DFT results

Calculations on MgGe₃O₆ [R3̄] with r2SCAN yield a unit cell volume (hexagonal axes, Z = 6) of 713.4 Å³.